Within r²SCAN, rhombohedral AlTiO3 in R-3, #148 ((0001) plane strained biaxially by -0.5%) (remark: without LO-TO splitting) is found to have a maximum zone-center phonon frequency (no LO-TO splitting) of 741 cm^-1.